Computed values

According to GGA-PBE, GdAg3Cl6 (space group R-3) has a volume of the conventional unit cell (hexagonal axes, 30 atoms) of 1361 Å³.
According to PBE+D3(BJ), elemental selenium (space group C2) has a unit cell volume of 147.0 Å³ and a number of atoms in the cell of 6.